Computed values

compound; symmetry; functional; Néel temperature [K]; T_ord (mean field) [K]; Weiss constant θ [K]; magnon bandwidth W [meV]; highest magnon speed [km/s]
tetragonal Ba₂CoF₆; I4/mmm, tetragonal; r2SCAN+U; 57; 139; -142; 24; 11